First-principles data

Within DFT-HSE06, Cu3IrIn8 in Pm-3m is found to have a unit cell volume of 255.8 Å³ and a number of formula units Z of 1. Within SevenNet-0 (machine-learned potential), W₇Rh₆ in R3̄m is found to have a cell volume V (hexagonal axes, 39 atoms) of 609.5 Å³. Within r²SCAN+rVV10, Ba3Hf2PbO9 in P-3m1 is found to have a volume of the unit cell (Z = 1) of 221.8 Å³. PtPdAgGa in P4mm was studied in DFT-PBEsol, where its unit cell volume equals 59.83 Å³, its number of formula units Z equals 1 and its volume per atom equals 14.96 Å³. MgHg₂Se₃ in Cm was studied in DFT-HSE06, where its volume of the conventional unit cell (Z = 4) equals 682.3 Å³. Within DFT-r2SCAN, Zr₂CuN in P6₃/mmc is found to have a unit cell volume (8 atoms) of 124.0 Å³. MoWO6 in P4mm was studied in PET-OMAD-S (machine-learned potential), where its volume of the conventional unit cell (8 atoms) equals 111.5 Å³ and its volume per atom equals 13.94 Å³. WTiC2 in R-3m was studied in PET-OMat-S (machine-learned potential), where its unit cell volume (hexagonal axes, Z = 3) equals 123.9 Å³. Within DFT-r2SCAN, LiRhSe₂ in R3̄m is found to have a volume of the conventional unit cell (hexagonal axes) of 219.8 Å³ and a number of formula units Z of 3. Within DFT-PBEsol, IrPTe in Pca2₁ is found to have a unit cell volume (12 atoms) of 219.6 Å³ and a volume per atom of 18.30 Å³. YScP₂ in P4/mmm was studied in PET-OMAD-S (machine-learned potential), where its cell volume V (Z = 1) equals 80.69 Å³ and its volume per atom equals 20.17 Å³. HfZr₂S₂Se₂Te₂ in Cm was studied in rVV10, where its unit-cell volume (Z = 2) equals 493.5 Å³. Within CHGNet 0.3.0 (machine-learned potential), CuIr7 in Fm-3m is found to have a volume of the unit cell (Z = 4) of 458.0 Å³. Au2Ga2SeS3 in Cm was studied in DFT-HSE06, where its volume of the unit cell equals 401.5 Å³, its number of atoms in the cell equals 16 and its volume per atom equals 25.09 Å³. Pb3Ti2SnO9 in Pm was studied in LAK, where its conventional cell volume equals 202.2 Å³ and its number of atoms in the cell equals 15. MgZrCSe in P3m1 was studied in DFT-PBE, where its volume of the conventional unit cell equals 89.16 Å³ and its number of atoms in the cell equals 4.